DFT results

DFT-PBEsol run on AuInCr4S8 in F-43m finished: net moment per formula unit = 11.92 μB
DFT-r2SCAN run on calcium nitride hydride (Ca2NH) in Fd-3m finished: net moment per formula unit = 0.00 μB
r2SCAN+rVV10 run on Ta4CoSi in P4/mcc finished: net moment per formula unit = 0.00 μB
DFT-r2SCAN run on Ti3GaC2 in P63/mmc finished: net moment per formula unit = 0.00 μB
r2SCAN+rVV10 run on TlNb12As4Te12 in Cm finished: net moment per formula unit = 0.00 μB
DFT-r2SCAN run on Li13Cr3Mn2Si10HF10 in P4mm finished: net moment per formula unit = 0.00 μB
DFT-r2SCAN run on Ac2OsTe in Fm-3m finished: net moment per formula unit = 0.00 μB
r2SCAN+rVV10 run on KSr2Cr4P4 in P4/nmm finished: net moment per formula unit = 0.00 μB